DFT results

GFN1-xTB (tight binding) gives TiMoS4 [R3m] (-2.4% uniaxial strain along [1-100], other dimensions held) (remark: doubtful: it relaxed to a cell whose proportions differ from the given one's by over 8%) an energy relative to the unstrained cell of 4.586 meV/atom and a uniaxial stress, positive in tension of -3.666 GPa.
HSE12s gives hexagonal copper zinc arsenide CuZnAs [No. 186] (+2.4% biaxial strain in the (11-20) plane) an energy relative to the unstrained cell of 7.103 meV/atom and a mean in-plane stress, positive in tension of 2.410 GPa.
DFT (r2SCAN) gives rhombohedral SnPb4Se3Te2 [No. 160] (-0.75% biaxial strain in the (11-20) plane) an energy relative to the unstrained cell of 1.055 meV/atom and a mean in-plane stress, positive in tension of -0.706 GPa.
MACE-MPA-0+D3(BJ) (machine-learned potential) predicts that monoclinic Mg2BrI3 [No. 6] (-3% uniaxial strain along [010]) has an energy relative to the unstrained cell of 4.582 meV/atom and a uniaxial stress, positive in tension of -1.542 GPa.
r2SCAN+D3(BJ) predicts that Bi4Sb2S3 [P-3m1] (+2.25% biaxial strain in the (0001) plane, other dimensions held) has an energy relative to the unstrained cell of 10.80 meV/atom and a mean in-plane stress, positive in tension of 2.575 GPa.
BEEF-vdW gives Zr2NiS4 [Cm] (-4.5% uniaxial strain along [010], other dimensions held) an energy relative to the unstrained cell of 21.53 meV/atom and a uniaxial stress, positive in tension of -7.940 GPa.
PET-OMAD-S (machine-learned potential) gives monoclinic potassium lead chloride K2PbCl4 [No. 12] (-1.6% biaxial strain in the (001) plane) an energy relative to the unstrained cell of 1.315 meV/atom and a mean in-plane stress, positive in tension of -0.436 GPa.
PET-OMat-S (machine-learned potential) gives rhombohedral lutetium tantalum oxide Lu6TaO12 [No. 148] (-1% biaxial strain in the (0001) plane) an energy relative to the unstrained cell of 2.604 meV/atom and a mean in-plane stress, positive in tension of -3.326 GPa.
EAM (force field) predicts that TiCu3 [Pmmn] (-1% uniaxial strain along [010]) has an energy relative to the unstrained cell of 0.047 meV/atom and a uniaxial stress, positive in tension of -0.128 GPa.
CHGNet 0.3.0+D3(BJ) (machine-learned potential) predicts that tetragonal SnKCs2OF5 [No. 107] (-0.8% uniaxial strain along [110]) has an energy relative to the unstrained cell of 0.249 meV/atom and a uniaxial stress, positive in tension of -0.499 GPa.
hybrid DFT (HSE06) gives monoclinic tungsten oxide W2O5 [No. 15] (-3% biaxial strain in the (001) plane) an energy relative to the unstrained cell of 24.07 meV/atom and a mean in-plane stress, positive in tension of -10.72 GPa.
EAM (force field) predicts that orthorhombic intermetallic Ni5Al3 [No. 65] (+2% biaxial strain in the (010) plane) has an energy relative to the unstrained cell of 7.768 meV/atom and a mean in-plane stress, positive in tension of 5.395 GPa.
GFN1-xTB (tight binding) predicts that tetragonal SiGe9 [No. 119] (+1.6% uniaxial strain along [110]) has an energy relative to the unstrained cell of 1.390 meV/atom and a uniaxial stress, positive in tension of 1.178 GPa.
MACE-MPA-0 (machine-learned potential) gives hexagonal vanadium germanide VGe2 [No. 180] (+1% biaxial strain in the (0001) plane) an energy relative to the unstrained cell of 2.532 meV/atom and a mean in-plane stress, positive in tension of 2.699 GPa.
CHGNet 0.3.0 (machine-learned potential) predicts that trigonal intermetallic Mo4W5 [No. 164] (+4.5% shear strain between [1-100] and [0001]) has an energy relative to the unstrained cell of 4.995 meV/atom and a shear stress of 2.197 GPa.
hybrid DFT (HSE06) predicts that tetragonal cobalt gallium germanide Co4Ga3Ge [No. 123] (+1% uniaxial strain along [110]) (remark: doubtful) has an energy relative to the unstrained cell of 0.707 meV/atom and a uniaxial stress, positive in tension of 1.829 GPa.
vdW-DF-cx predicts that α-SnS [Pnma] (-1.2% biaxial strain in the (010) plane) (remark: doubtful: it relaxed to a cell whose proportions differ from the given one's by over 8%) has an energy relative to the unstrained cell of 1.485 meV/atom and a mean in-plane stress, positive in tension of -0.841 GPa.
DFT-PBEsol gives tetragonal Al2PAs [No. 115] (+1.2% uniaxial strain along [001]) an energy relative to the unstrained cell of 0.758 meV/atom and a uniaxial stress, positive in tension of 0.954 GPa.
DFT (LDA) gives rhombohedral indium gallium zinc oxide InGaZnO4 [No. 160] (+1% biaxial strain in the (10-10) plane) an energy relative to the unstrained cell of 1.702 meV/atom and a mean in-plane stress, positive in tension of 2.532 GPa.
GFN1-xTB (tight binding) gives wurtzite InAs [No. 186] (+1.6% biaxial strain in the (10-10) plane, other dimensions held) an energy relative to the unstrained cell of 5.150 meV/atom and a mean in-plane stress, positive in tension of 1.780 GPa.
PET-OMat-S (machine-learned potential) gives tetragonal cesium potassium copper carbide CsKCu2C4 [No. 123] (+1.5% biaxial strain in the (001) plane) an energy relative to the unstrained cell of 1.528 meV/atom and a mean in-plane stress, positive in tension of 0.618 GPa.
PET-MAD-S 1.6 (machine-learned potential) gives tetragonal scandium zinc antimonide Sc2ZnSb4 [No. 115] (+0.8% biaxial strain in the (001) plane) an energy relative to the unstrained cell of 0.985 meV/atom and a mean in-plane stress, positive in tension of 0.820 GPa.
vdW-DF3-opt2 predicts that trigonal strontium ruthenium oxide SrRu2O6 [No. 162] (+0.75% shear strain between [1-100] and [0001]) has an energy relative to the unstrained cell of 0.098 meV/atom and a shear stress of 0.311 GPa.
vdW-DF-C09 predicts that zinc blende MgSe (+0.8% biaxial strain in the (001) plane) has an energy relative to the unstrained cell of 0.480 meV/atom and a mean in-plane stress, positive in tension of 0.357 GPa.